Simulation summary

formula & space group & method & result \\
\hline
AsN2Se2 & C2/m & r2SCAN+rVV10 & imaginary dielectric function ε_2 (interband only) at 3 eV 11; imaginary dielectric function ε_2 (interband only) at 5 eV 10 \\
Nb6AuIn & Pm-3 & DFT (r2SCAN) & imaginary dielectric function ε_2 (interband only) at 3 eV 19; imaginary dielectric function ε_2 (interband only) at 5 eV 8.2 \\
Ag6Zn3Al2 & R-3m & DFT (r2SCAN) & imaginary dielectric function ε_2 (interband only) at 0.5 eV 122; imaginary dielectric function ε_2 (interband only) at 0.75 eV 55; imaginary dielectric function ε_2 (interband only) at 1 eV 40; imaginary dielectric function ε_2 (interband only) at 1.25 eV 33; imaginary dielectric function ε_2 (interband only) at 1.5 eV 22; imaginary dielectric function ε_2 (interband only) at 2 eV 15 \\
Er2Mo2C3 & C2/m & DFT (r2SCAN) & imaginary dielectric function ε_2 (interband only) at 3 eV 13; imaginary dielectric function ε_2 (interband only) at 5 eV 8.7 \\
La2Pd6Si3 & P-62m & DFT (r2SCAN) & imaginary dielectric function ε_2 (interband only) at 3 eV 12; imaginary dielectric function ε_2 (interband only) at 5 eV 7.0 \\
PuBr2 & P-3m1 & r2SCAN+rVV10 & imaginary dielectric function ε_2 (interband only) at 0.5 eV 13; imaginary dielectric function ε_2 (interband only) at 0.75 eV 31; imaginary dielectric function ε_2 (interband only) at 1 eV 9.2; imaginary dielectric function ε_2 (interband only) at 1.25 eV 5.0; imaginary dielectric function ε_2 (interband only) at 1.5 eV 3.4; imaginary dielectric function ε_2 (interband only) at 2 eV 1.7 \\
rock salt tin arsenide & Fm-3m & DFT (r2SCAN) & imaginary dielectric function ε_2 (interband only) at 3 eV 14; imaginary dielectric function ε_2 (interband only) at 5 eV 2.0 \\
GdIr2B2 & Fddd & DFT (r2SCAN) & imaginary dielectric function ε_2 (interband only) at 0.5 eV 38; imaginary dielectric function ε_2 (interband only) at 0.75 eV 24; imaginary dielectric function ε_2 (interband only) at 1 eV 16; imaginary dielectric function ε_2 (interband only) at 1.25 eV 12; imaginary dielectric function ε_2 (interband only) at 1.5 eV 10; imaginary dielectric function ε_2 (interband only) at 2 eV 11 \\
HfRh2Al5 & I4/mmm & DFT (r2SCAN) & imaginary dielectric function ε_2 (interband only) at 3 eV 15; imaginary dielectric function ε_2 (interband only) at 5 eV 11 \\
TaWIr2 & P4/mmm & DFT (r2SCAN) & imaginary dielectric function ε_2 (interband only) at 0.5 eV 24; imaginary dielectric function ε_2 (interband only) at 0.75 eV 16; imaginary dielectric function ε_2 (interband only) at 1 eV 12; imaginary dielectric function ε_2 (interband only) at 1.25 eV 12; imaginary dielectric function ε_2 (interband only) at 1.5 eV 14; imaginary dielectric function ε_2 (interband only) at 2 eV 22 \\
Cr2NiRu & P4/mmm & DFT (r2SCAN) & imaginary dielectric function ε_2 (interband only) at 0.5 eV 82; imaginary dielectric function ε_2 (interband only) at 0.75 eV 39; imaginary dielectric function ε_2 (interband only) at 1 eV 42; imaginary dielectric function ε_2 (interband only) at 1.25 eV 43; imaginary dielectric function ε_2 (interband only) at 1.5 eV 38; imaginary dielectric function ε_2 (interband only) at 2 eV 35 \\
USbSe & P4/nmm & r2SCAN+rVV10 & imaginary dielectric function ε_2 (interband only) at 0.5 eV 23; imaginary dielectric function ε_2 (interband only) at 0.75 eV 19; imaginary dielectric function ε_2 (interband only) at 1 eV 34; imaginary dielectric function ε_2 (interband only) at 1.25 eV 15; imaginary dielectric function ε_2 (interband only) at 1.5 eV 7.9; imaginary dielectric function ε_2 (interband only) at 2 eV 5.2 \\
Sc2MgPd2Zn2 & C2/m & DFT (r2SCAN) & imaginary dielectric function ε_2 (interband only) at 3 eV 8.6; imaginary dielectric function ε_2 (interband only) at 5 eV 7.4 \\
BaVP & P4/nmm & r2SCAN+rVV10 & imaginary dielectric function ε_2 (interband only) at 3 eV 7.5; imaginary dielectric function ε_2 (interband only) at 5 eV 8.3 \\
YPdSn3 & I4mm & DFT (r2SCAN) & imaginary dielectric function ε_2 (interband only) at 3 eV 17; imaginary dielectric function ε_2 (interband only) at 5 eV 6.6 \\
thallium antimonide & C2/m & r2SCAN+rVV10 & imaginary dielectric function ε_2 (interband only) at 3 eV 23; imaginary dielectric function ε_2 (interband only) at 5 eV 5.0 \\
Y2Co3Ru & P63/mmc & DFT (r2SCAN) & imaginary dielectric function ε_2 (interband only) at 3 eV 18; imaginary dielectric function ε_2 (interband only) at 5 eV 6.8 \\
KInH & R-3m & r2SCAN+rVV10 & imaginary dielectric function ε_2 (interband only) at 0.5 eV 9.2; imaginary dielectric function ε_2 (interband only) at 0.75 eV 6.3; imaginary dielectric function ε_2 (interband only) at 1 eV 5.3; imaginary dielectric function ε_2 (interband only) at 1.25 eV 6.9; imaginary dielectric function ε_2 (interband only) at 1.5 eV 9.2; imaginary dielectric function ε_2 (interband only) at 2 eV 11 \\
Mg7In & I4/mmm & DFT (r2SCAN) & imaginary dielectric function ε_2 (interband only) at 0.5 eV 160; imaginary dielectric function ε_2 (interband only) at 0.75 eV 85; imaginary dielectric function ε_2 (interband only) at 1 eV 52; imaginary dielectric function ε_2 (interband only) at 1.25 eV 41; imaginary dielectric function ε_2 (interband only) at 1.5 eV 28; imaginary dielectric function ε_2 (interband only) at 2 eV 10 \\
Mn & I-43m & DFT (r2SCAN) & imaginary dielectric function ε_2 (interband only) at 0.5 eV 57; imaginary dielectric function ε_2 (interband only) at 0.75 eV 49; imaginary dielectric function ε_2 (interband only) at 1 eV 46; imaginary dielectric function ε_2 (interband only) at 1.25 eV 37; imaginary dielectric function ε_2 (interband only) at 1.5 eV 29; imaginary dielectric function ε_2 (interband only) at 2 eV 18 \\
SrCaRhP & Amm2 & DFT (r2SCAN) & imaginary dielectric function ε_2 (interband only) at 3 eV 8.9; imaginary dielectric function ε_2 (interband only) at 5 eV 5.0 \\
YScSn2 & Pmc21 & DFT (r2SCAN) & imaginary dielectric function ε_2 (interband only) at 3 eV 15; imaginary dielectric function ε_2 (interband only) at 5 eV 10 \\
SrLaAg4 & Immm & DFT (r2SCAN) & imaginary dielectric function ε_2 (interband only) at 0.5 eV 74; imaginary dielectric function ε_2 (interband only) at 0.75 eV 39; imaginary dielectric function ε_2 (interband only) at 1 eV 25; imaginary dielectric function ε_2 (interband only) at 1.25 eV 19; imaginary dielectric function ε_2 (interband only) at 1.5 eV 18; imaginary dielectric function ε_2 (interband only) at 2 eV 9.7 \\
tetragonal tantalum metal & P-421m & DFT (r2SCAN) & imaginary dielectric function ε_2 (interband only) at 0.5 eV 110; imaginary dielectric function ε_2 (interband only) at 0.75 eV 95; imaginary dielectric function ε_2 (interband only) at 1 eV 59; imaginary dielectric function ε_2 (interband only) at 1.25 eV 44; imaginary dielectric function ε_2 (interband only) at 1.5 eV 35; imaginary dielectric function ε_2 (interband only) at 2 eV 29 \\